Ag2C2O5 (P1, No. 1) by r2SCAN -> mean net atomic charge of Ag from Bader analysis 0.75 e, mean net atomic charge of C from Bader analysis 2.32 e, mean net atomic charge of O from Bader analysis -1.23 e
SnIn2Sr3 (Cmmm, No. 65) by r2SCAN -> wavelength of the reflectance dip 530 nm, reflectance at the dip minimum 49 %
Mg2Rh3Zn (Cmmm) by r2SCAN -> V_zz(Mg) 0.07 ×10²¹ V/m², (V_xx − V_yy)/V_zz at the Mg site 0.91, magnitude of C_Q(Mg) 0.323 MHz, maximum magnesium nuclear quadrupole resonance (NQR) frequency 0.087 MHz, V_zz(Zn) 0.43 ×10²¹ V/m², (V_xx − V_yy)/V_zz at the Zn site 0.99
Zn3AuBa2Ge4 (P-4m2, No. 115) by r2SCAN -> volume-normalised absorption cross-section of a small spherical particle in water over 400–700 nm 15 μm²/μm³, volume-normalised absorption cross-section of a small spherical particle in water over 700–1350 nm 7.9 μm²/μm³